Computed values

compound  symmetry  method  remark  result
hexagonal Ti5Si  P-62m  r²SCAN  -  energy above the convex hull 103 meV per atom; crystal binding energy relative to isolated atoms 4.94 eV per atom; Fermi-level density of states 1.04 per eV per atom; unrenormalised electronic heat capacity coefficient 14.70 mJ/(mol K²); volumetric mass density 4.58 g/cm³
monoclinic Tl3AgU2Se6  C2/m  r2SCAN+rVV10  -  energy above the convex hull 26 meV per atom; crystal binding energy relative to isolated atoms 4.18 eV per atom; Fermi-level density of states 0.17 per eV per atom; unrenormalised electronic heat capacity coefficient 4.8 mJ/(mol K²); volumetric mass density 8.17 g/cm³; spin-orbit-corrected formation energy per atom -0.954 eV per atom
BaSrAu4  Immm  r²SCAN  -  energy above the convex hull 8 meV per atom; crystal binding energy relative to isolated atoms 3.72 eV per atom; Fermi-level density of states 0.28 per eV per atom; unrenormalised electronic heat capacity coefficient 4.02 mJ/(mol K²); volumetric mass density 10.41 g/cm³; spin-orbit-corrected formation energy per atom -0.781 eV per atom
orthorhombic U2CoC2H  Immm  r²SCAN  -  energy above the convex hull 0.0 meV per atom; crystal binding energy relative to isolated atoms 5.83 eV per atom; Fermi-level density of states 0.79 per eV per atom; unrenormalised electronic heat capacity coefficient 11.10 mJ/(mol K²); volumetric mass density 12.38 g/cm³; spin-orbit-corrected formation energy per atom -0.335 eV per atom
tetragonal HfPdGa5  P4/mmm  r²SCAN  -  energy above the convex hull 54 meV per atom; crystal binding energy relative to isolated atoms 3.90 eV per atom; Fermi-level density of states 0.31 per eV per atom; unrenormalised electronic heat capacity coefficient 5.11 mJ/(mol K²); volumetric mass density 8.78 g/cm³; spin-orbit-corrected formation energy per atom -0.375 eV per atom
monoclinic YPd3Si2  C2/m  r²SCAN  -  energy above the convex hull 10 meV per atom; crystal binding energy relative to isolated atoms 5.21 eV per atom; Fermi-level density of states 0.43 per eV per atom; unrenormalised electronic heat capacity coefficient 6.12 mJ/(mol K²); volumetric mass density 7.73 g/cm³
orthorhombic ScPTe  Pmm2  r2SCAN+rVV10  -  energy above the convex hull 118 meV per atom; crystal binding energy relative to isolated atoms 4.48 eV per atom; Fermi-level density of states 0.26 per eV per atom; unrenormalised electronic heat capacity coefficient 1.80 mJ/(mol K²); volumetric mass density 4.54 g/cm³; spin-orbit-corrected formation energy per atom -1.059 eV per atom
tetragonal Ca2Pt3AlSi4  P-4m2  r²SCAN  -  energy above the convex hull 20 meV per atom; crystal binding energy relative to isolated atoms 5.26 eV per atom; Fermi-level density of states 0.35 per eV per atom; unrenormalised electronic heat capacity coefficient 8.3 mJ/(mol K²); volumetric mass density 7.65 g/cm³; spin-orbit-corrected formation energy per atom -0.900 eV per atom
monoclinic Y4SnAsSe2  P2/m  r2SCAN+rVV10  -  energy above the convex hull 24 meV per atom; crystal binding energy relative to isolated atoms 5.40 eV per atom; Fermi-level density of states 0.24 per eV per atom; unrenormalised electronic heat capacity coefficient 4.56 mJ/(mol K²); volumetric mass density 5.74 g/cm³; spin-orbit-corrected formation energy per atom -1.734 eV per atom
monoclinic SrAg3In  Cm  r²SCAN  -  energy above the convex hull 66 meV per atom; crystal binding energy relative to isolated atoms 2.79 eV per atom; Fermi-level density of states 0.38 per eV per atom; unrenormalised electronic heat capacity coefficient 4.45 mJ/(mol K²); volumetric mass density 7.17 g/cm³
orthorhombic YRhZn  Pnma  r²SCAN  -  energy above the convex hull 0.0 meV per atom; crystal binding energy relative to isolated atoms 4.43 eV per atom; Fermi-level density of states 0.48 per eV per atom; unrenormalised electronic heat capacity coefficient 3.42 mJ/(mol K²); volumetric mass density 7.62 g/cm³
Ho5Os4Ge10  P4/mbm  r²SCAN  4f levels left out  energy above the convex hull 0.0 meV per atom; Fermi-level density of states 0.51 per eV per atom; unrenormalised electronic heat capacity coefficient 22.8 mJ/(mol K²); volumetric mass density 10.61 g/cm³; spin-orbit-corrected formation energy per atom -0.604 eV per atom
hexagonal LaPd2Au3  P6/mmm  r²SCAN  -  energy above the convex hull 55 meV per atom; crystal binding energy relative to isolated atoms 4.37 eV per atom; Fermi-level density of states 0.24 per eV per atom; unrenormalised electronic heat capacity coefficient 3.36 mJ/(mol K²); volumetric mass density 13.13 g/cm³; spin-orbit-corrected formation energy per atom -0.657 eV per atom
monoclinic YNi3P2  C2/m  r²SCAN  -  energy above the convex hull 57 meV per atom; crystal binding energy relative to isolated atoms 5.08 eV per atom; Fermi-level density of states 0.67 per eV per atom; unrenormalised electronic heat capacity coefficient 9.48 mJ/(mol K²); volumetric mass density 6.72 g/cm³
Y3V2N6  I4/mmm  r²SCAN  -  energy above the convex hull 0.0 meV per atom; crystal binding energy relative to isolated atoms 6.16 eV per atom; Fermi-level density of states 0.21 per eV per atom; unrenormalised electronic heat capacity coefficient 5.5 mJ/(mol K²); volumetric mass density 5.60 g/cm³
Ba2Pt3Ge5  Ibam  r²SCAN  -  energy above the convex hull 34 meV per atom; crystal binding energy relative to isolated atoms 4.78 eV per atom; Fermi-level density of states 0.36 per eV per atom; unrenormalised electronic heat capacity coefficient 8.5 mJ/(mol K²); volumetric mass density 9.59 g/cm³; spin-orbit-corrected formation energy per atom -0.715 eV per atom
Sc4BBr3Cl2  C2/m  r²SCAN  -  energy above the convex hull 0.0 meV per atom; crystal binding energy relative to isolated atoms 4.59 eV per atom; Fermi-level density of states 0.42 per eV per atom; unrenormalised electronic heat capacity coefficient 10.0 mJ/(mol K²); volumetric mass density 3.67 g/cm³
tetragonal Pd12Cu3Ag  P4/mmm  r²SCAN  -  energy above the convex hull 5 meV per atom; crystal binding energy relative to isolated atoms 4.04 eV per atom; Fermi-level density of states 1.13 per eV per atom; unrenormalised electronic heat capacity coefficient 42.6 mJ/(mol K²); volumetric mass density 11.31 g/cm³
monoclinic Ba2LaHfO6  C2/m  r²SCAN  -  energy above the convex hull 127 meV per atom; crystal binding energy relative to isolated atoms 6.36 eV per atom; Fermi-level density of states 0.65 per eV per atom; unrenormalised electronic heat capacity coefficient 15.3 mJ/(mol K²); volumetric mass density 6.85 g/cm³; spin-orbit-corrected formation energy per atom -3.221 eV per atom
orthorhombic Ru2ZrSi  Cmcm  r²SCAN  -  energy above the convex hull 63 meV per atom; crystal binding energy relative to isolated atoms 6.47 eV per atom; Fermi-level density of states 0.55 per eV per atom; unrenormalised electronic heat capacity coefficient 5.20 mJ/(mol K²); volumetric mass density 8.83 g/cm³
hexagonal TbTc2  P6_3/mmc  r²SCAN  -  energy above the convex hull 0.0 meV per atom; Fermi-level density of states 1.12 per eV per atom; unrenormalised electronic heat capacity coefficient 7.89 mJ/(mol K²); volumetric mass density 10.71 g/cm³
MnIn2SbO8  Cmmm  r2SCAN+U  -  energy above the convex hull 147 meV per atom; Fermi-level density of states 0.17 per eV per atom; unrenormalised electronic heat capacity coefficient 4.9 mJ/(mol K²); volumetric mass density 6.27 g/cm³; spin-orbit-corrected formation energy per atom -1.634 eV per atom
tetragonal Ta4NiRh  I422  r²SCAN  -  energy above the convex hull 42 meV per atom; crystal binding energy relative to isolated atoms 7.28 eV per atom; Fermi-level density of states 0.77 per eV per atom; unrenormalised electronic heat capacity coefficient 10.86 mJ/(mol K²); volumetric mass density 15.11 g/cm³; spin-orbit-corrected formation energy per atom -0.306 eV per atom
hexagonal Ti4SbN2S  P-6m2  r²SCAN  -  energy above the convex hull 69 meV per atom; crystal binding energy relative to isolated atoms 5.68 eV per atom; Fermi-level density of states 0.47 per eV per atom; unrenormalised electronic heat capacity coefficient 8.88 mJ/(mol K²); volumetric mass density 5.82 g/cm³; spin-orbit-corrected formation energy per atom -1.456 eV per atom